Computed values

Q: What does r2SCAN+rVV10 with HSE06 band edges give for Fm-3m NdSb(100) on Pm-3m RbAu(100) (remark: this method failed a lab check: a barrier's change between two metals on one substrate; 4f levels left out)?
A: The Schottky barrier Φ_n is -0.08 eV and the Schottky barrier Φ_p is 0.26 eV.